Crystal; Space group; Case; Theory; Result; measured
ferroelectric lithium niobate; -; +1.2% shear strain between [0001] and [1-100]; DFT (PBEsol); static ε_r 39; unstrained LiNbO3 (R3c): static permittivity = 28 (single crystal, 298 K, component along modulating field)
YAg₂ScS₄; #10; -; hybrid DFT (HSE06); "optical permittivity ε_opt 6.75; index of refraction 2.60; optical anisotropy Δn 0.127; sub-gap reflectivity R 0.197; electronic polarizability 25.7 Å³ per formula unit"; -
ErCoGe2; Cmcm; -; DFT (r2SCAN); "lightness (L*) 69; CIELAB a* 5; b* coordinate in CIELAB colour space -2; colour coordinate C* (CIELAB) 5"; -
laurionite-type strontium hydroxide iodide; -; -; DFT (r2SCAN); "electric field gradient V_zz at I -3.11 ×10²¹ V/m²; EFG asymmetry parameter η at the I site 0.70; size of the I NMR quadrupolar coupling C_Q 51.8 MHz; highest nuclear quadrupole resonance frequency of iodine 14.4 MHz"; -
RbNa₂CeBr₆; #146; -; r²SCAN+U; spontaneous magnetization 0.033 T; -
TbNiAl; #189; -; DFT (r2SCAN); "ħΩ_p 3.7 eV; RMS Fermi speed 0.35 ×10⁶ m/s; spin-summed density of states at the Fermi energy 0.73 per eV per atom; electron-phonon interaction constant λ_el-ph 0.50; transport EPC parameter 0.52; phonon energy ħω where cumulative λ_tr(ω) reaches λ_tr/2 13 meV"; -
Pd3Al; Fm-3m; -; DFT (PBEsol); "average DOS within approximately ±0.2 eV of the Fermi level 0.384 states/eV per atom; average Fermi velocity 6.268 10⁵ m/s"; -
Lu₂PtSi; #38; -; DFT (r2SCAN); "Lu 5d orbital occupancy per atom 2.1; occupied Lu 5d band center relative to the Fermi level -2.55 eV; Lu 4f orbital occupancy per atom 14; occupied Lu 4f band center relative to the Fermi level -4.69 eV; Pt 5d orbital occupancy per atom 8.9; occupied Pt 5d band center relative to the Fermi level -3.70 eV"; -
BaCuScS₃; #63; K dopant on a Ba site (KBa), in the growth that favours it most; r²SCAN with HSE06 band edges; "defect formation energy at the valence band maximum (q = 0) 0.34 eV; defect formation energy at the valence band maximum (q = -1) 0.38 eV"; -
Cu₂MnSnTe₄; #121; -; r²SCAN+rVV10; electron effective mass m* 0.22 mₑ; -
CaAl₂Te₄; #125; CB electrons; r²SCAN with spin–orbit coupling; "thermoelectric power at 900 K and a carrier density of 1e+18 cm⁻³ -540 μV K⁻¹; thermoelectric power at 900 K and a carrier density of 1e+19 cm⁻³ -346 μV K⁻¹; thermoelectric power at 900 K and a carrier density of 1e+20 cm⁻³ -175 μV K⁻¹; thermoelectric power at 900 K and a carrier density of 1e+21 cm⁻³ -57 μV K⁻¹"; -
TiHf3Mo2C3; P3m1; -; MACE-MPA-0 (machine-learned potential); "C44 20.00 GPa; Hill-averaged Poisson ratio 0.362"; -
NiPdAu₂; #123; -; hybrid DFT (HSE06); theoretical band-gap energy 0.0 eV; -
Cs₂ZnPo₂; #72; -; r²SCAN+rVV10; "energy above the convex hull 0.0 meV atom⁻¹; cohesive energy 2.53 eV per atom; ρ 5.57 g/cm³; SOC-corrected formation energy -0.833 eV per atom"; -
Pu₃Cu₂Si₃; #63; -; DFT (r2SCAN); net magnetization 2.0 μB per atom; -
nickel chromate; #63; -; r²SCAN+U; "bandgap pressure coefficient α_P -23.2 meV/GPa; theoretical band gap volume deformation potential 1.83 eV; theoretical volume deformation potential of the minimum direct band gap 1.88 eV; d ln μ/d ln V of the magnetic moment μ 0.04; K 79.0 GPa"; -